r2SCAN run on Cu2Au13 [P-1] finished: cell volume per atom = 16.8 Å³ per atom
HSE06 run on HgCu2SiTe3Se [Cm], Cr incorporated on the Cu sublattice (CrCu) finished: (+/0) level relative to the valence band maximum = 0.36 eV, (+/0) level's depth below the conduction band minimum = 0.35 eV
r2SCAN run on AlIn4N5 [Cm], neutral N-site vacancy (VN) (site 5 of 5), cell size N_atoms = 30 finished: largest displacement of a host atom = 0.259 angstrom
TPSSh run on Al4CaSr3O10 [P1] (remark: doubtful: it includes the strain energy of another functional's geometry) finished: excess enthalpy over a mechanical mixture of Ima2 Ca2Al2O5 and Ima2 Sr2Al2O5 = 4.583 meV per atom
r2SCAN with HSE06 band edges run on spinel Sn3N4, H in an interstitial position (H_i), Δμ at the growth limit of lowest defect ΔHf finished: defect formation energy with EF halfway between the VBM and CBM = 0.32 eV
r2SCAN run on chalcopyrite CuBSe2 [I-42d], at 300 K finished: lattice thermal conductivity κL = 7.3 W/(m·K), phonon thermal conductivity of the isotopically pure crystal = 7.5 W/(m·K), κL at 100 nm grain size = 3.7 W/(m·K), lattice thermal diffusivity = 3.5 mm²/s, isochoric heat capacity per unit volume = 2.09 MJ/(m³ K), heat-capacity-weighted anharmonic linewidth-to-frequency ratio in percent = 1.4
HSE06 + SOC run on AcOCl [P4/nmm], conduction electrons finished: max. power factor/τ (T = 300 K) = 3.1 ×10¹⁰ W/(m K² s), max. power factor/τ (T = 600 K) = 8.5 ×10¹⁰ W/(m K² s), max. power factor/τ (T = 900 K) = 16 ×10¹⁰ W/(m K² s)
r2SCAN+rVV10 with HSE06 band edges run on C6H3N2SBr [P-1], O incorporated on the N sublattice (ON), 2i Wyckoff site with reduced coordinates (0.31, 0.73, 0.94) (remark: further charges may be stable) finished: zero-phonon transition energy for electron capture by the q = +1 defect = 2.21 eV, structural relaxation energy after a defect of charge +1 captures an electron = 0.20 eV, mean phonon energy Eph for capture of an electron by the +1 charge state = 88 meV, classical barrier for nonradiative electron capture in the +1 charge state = 5.01 eV, PL peak position for radiative electron capture by the +1 charge state = 2.01 eV, emission FWHM at 300 K for electron capture in charge state +1 = 0.32 eV
r2SCAN run on Sn5Au [Cmmm] finished: reflectance at 450 nm = 84 %, reflectance at 550 nm = 83 %, reflectance at 633 nm = 82 %, reflectance at 650 nm = 83 %
r2SCAN+rVV10 run on AgGdSe2 [I41md] finished: paramagnetic Curie–Weiss temperature = -24 K
r2SCAN+rVV10 run on ZrCoBi(110) with a TaNi3(010) overlayer finished: shortest distance across the interface = 2.26 angstrom, interface dipole Δ = 0.973 eV
r2SCAN with HSE06 band edges run on B-Ta2O5, Pt incorporated on the Ta sublattice (PtTa) finished: zero-phonon transition energy for electron capture by the q = 0 defect = 3.15 eV, structural relaxation energy after a defect of charge 0 captures an electron = 0.87 eV, mean phonon energy Eph for capture of an electron by the 0 charge state = 70 meV, PL peak position for radiative electron capture by the 0 charge state = 2.28 eV
r2SCAN shifted to the HSE06 gap run on double perovskite IrLa2NaO6 finished: calculated offset of the absorption onset above the band gap = 0.05 eV, direct absorption edge (α = 10 μm⁻¹) = 1.74 eV, absorption coefficient at 589 nm from direct transitions = 10 per μm, ideal solar conversion efficiency of a 0.5 micron thick PV cell without phonon-assisted absorption = 23.1 %
r2SCAN+U run on NiSrO3 [P63mc] finished: conduction-band effective mass = 2.00 m0
r2SCAN run on Y2Rh5B2Sb [P4/mbm] finished: reflectance at 450 nm = 48 %, reflectance at 550 nm = 48 %, reflectance at 633 nm = 46 %, reflectance at 650 nm = 46 %
r2SCAN run on InN0.979As0.021 [P63mc], random-alloy phase finished: formation energy per atom = -0.09 eV per atom